Simulation summary

According to Boltzmann equation in r²SCAN+U, Ni5O8 (R-3m) (temperature: 300) has a mean relative phonon linewidth at 300 K (BTE, r2SCAN+U) of 0.66 % and a relative contribution of phonon coherences to the lattice thermal conductivity at 300 K (BTE, r2SCAN+U) of 1.08 %. According to Boltzmann equation in r²SCAN+U, NiTi(BO3)2 (R-3) (temperature: 300) has a mean relative phonon linewidth at 300 K (BTE, r2SCAN+U) of 1.02 % and a relative contribution of phonon coherences to the lattice thermal conductivity at 300 K (BTE, r2SCAN+U) of 2.39 %. At the Boltzmann equation in r²SCAN+U+rVV10 level, inverse spinel NiAl2O4 (Imma) (temperature: 300) shows a mean relative phonon linewidth at 300 K (BTE, r2SCAN+U) of 0.59 % and a relative contribution of phonon coherences to the lattice thermal conductivity at 300 K (BTE, r2SCAN+U) of 1.20 %.